First-principles data

Compound; Space group; Method; R2SCAN gap with the coupling [eV]
orthorhombic RbMgScF6; Imma; r²SCAN + SOC; 6.89
Na2ThTe3; C2/m; r²SCAN + SOC; 1.86
tetragonal Cs2TlAg3Cl6; P4/mmm; r²SCAN + SOC; 1.09
orthorhombic SnICl; Pnma; r²SCAN + SOC; 2.60
monoclinic AgGaTeSe; Cc; r²SCAN + SOC; 0.71
trigonal CsRbNaAs; P-3m1; r²SCAN + SOC; 0.62
monoclinic NaGaS3; P2_1; r²SCAN + SOC; 2.25
rhombohedral CdIn4As4S; R3m; r²SCAN + SOC; 0.09